Calculated properties

calcium indium nitride (Ca₄In₂N) in I4₁/amd, (001) surface plane, In termination above Ca | r²SCAN | electron work function: 3.48 eV
Pr5Si3 in I4/mcm, (112) surface | r²SCAN | electron work function: 2.61 eV
Nb-Cu-Zn compound Nb₂CuZn₃ in P6₃/mmc, (10-10) surface plane, 13.0 Å film | vdW-DF-cx | electron work function: 3.55 eV
zinc iron tin oxide (ZnFeSnO₄) in Imma, (011) surface plane, Sn termination above Zn | r²SCAN | electron work function: 2.72 eV